compound; space group; system; functional; remark; result
MgZn₂O₃; #119; +1% biaxial strain in the (100) plane; PET-MAD-S 1.6 (machine-learned potential); -; "strain energy E_s 1.627 meV/atom; half-trace of the in-plane stress tensor (compression negative) 2.260 GPa"
Ga2AlN3; P3m1; +3% biaxial strain in the (0001) plane, other dimensions held; MACE-MPA-0+D3(BJ) (machine-learned potential); -; "strain energy E_s 25.89 meV/atom; half-trace of the in-plane stress tensor (compression negative) 11.87 GPa"
GeSi3O8; C2; -2.4% uniaxial strain along [010]; SevenNet-l3i5+D3(BJ) (machine-learned potential); -; "strain energy E_s 1.203 meV/atom; uniaxial tensile stress (negative in compression) -1.135 GPa"
Ag (metallic silver); #225; -3% biaxial strain in the (001) plane; r²SCAN; doubtful; strain energy E_s 7.268 meV/atom
ordered In₀.₅Al₀.₅P₀.₅As₀.₅; #156; +1.5% biaxial strain in the (0001) plane, other dimensions held; GFN1-xTB (tight binding); -; "strain energy E_s 4.798 meV/atom; half-trace of the in-plane stress tensor (compression negative) 2.122 GPa"
ordered In₀.₅Al₀.₅Sb; #115; -2.25% biaxial strain in the (001) plane; LDA; -; "strain energy E_s 7.622 meV/atom; half-trace of the in-plane stress tensor (compression negative) -1.788 GPa"
tetragonal lead(II) titanate; #99; -3% biaxial strain in the (001) plane; PET-OMat-S (machine-learned potential); -; "strain energy E_s 14.11 meV/atom; half-trace of the in-plane stress tensor (compression negative) -5.523 GPa"
rock-salt columbium carbide; #225; +2% biaxial strain in the (001) plane; MEAM (force field); -; "strain energy E_s 15.97 meV/atom; half-trace of the in-plane stress tensor (compression negative) 10.34 GPa"